| crystal | space group | system | theory | result |
|---|---|---|---|---|
| V₂MnNiIr₂Al₂ | P4̄m2, no. 115 | - | DFT-r2SCAN | electrons per atom (filled shells, V 3d) 3.8; band centre from the Fermi level (filled shells, V 3d) -2.65 eV; electrons per atom (filled shells, Mn 3d) 5.8; band centre from the Fermi level (filled shells, Mn 3d) -2.63 eV; electrons per atom (filled shells, Ni 3d) 8.8; band centre from the Fermi level (filled shells, Ni 3d) -2.61 eV |
| CoAuCu | P3m1 | +1% biaxial strain in the (11-20) plane | DFT-r2SCAN | lattice constant a 2.725 Å; lattice constant c 6.560 Å; density 12.69 g/cm³; mean distance to the nearest neighbour 2.579 Å; shortest distance from Cu to its first shell of neighbours 2.525 Å; longest distance from Cu to its first shell of neighbours 2.789 Å |
| Ba₂AsAt | R3̄m, no. 166 | - | r2SCAN+rVV10 | hole mass (in the ab plane) 3.4 m_e; hole mass (along c) 8.4 m_e |
| InₓGa₁₋ₓP (x = 0.25)/GaP heterojunction on GaP(001) | - | - | HSE06+SOC | electron barrier from the first layer into the second 0.066 eV; hole barrier from the first layer into the second 0.130 eV; calculated first layer's gap 2.022 eV; calculated second layer's gap 2.218 eV |